MgCd2Hg2Se5 (No. 119) by r²SCAN+SOC -> cell volume V (20 atoms) 569.2 Å³
Pb5Zr3Sn2O15 (No. 160) by PBE -> cell volume V (hexagonal axes, Z = 3) 1108 Å³
ScHf3N5 (No. 8) by r2SCAN -> cell volume V 230.2 Å³, number of atoms in the cell 18
Zn3Al2SeS5 (No. 146) by r²SCAN+rVV10 -> cell volume V (hexagonal axes, 33 atoms) 690.0 Å³
HfNbCr4 (F-43m) by LDA -> cell volume V 324.7 Å³, number of atoms in the cell 24
HfMo2VC4 (No. 139) by PET-MAD-S 1.6 (machine-learned potential) -> cell volume V (16 atoms) 166.8 Å³
Sc2TaPt9 (P4/mmm) by r2SCAN -> cell volume V (Z = 1) 188.6 Å³
Pb3ZnSSe3 (No. 38) by HSE12 -> cell volume V (Z = 2) 446.2 Å³, volume per atom 27.89 Å³
AgInSn (No. 156) by PET-OMat-S (machine-learned potential) -> cell volume V (Z = 1) 72.28 Å³, volume per atom 24.09 Å³
BaCo2V2O8 (No. 142) by r²SCAN+U -> cell volume V (Z = 8) 1307 Å³
CrMnRhGa (No. 216) by r2SCAN -> cell volume V 220.8 Å³, number of formula units Z 4
K7LiPb8O12 (P1) by r2SCAN -> cell volume V 602.6 Å³, number of formula units Z 1, volume per atom 21.52 Å³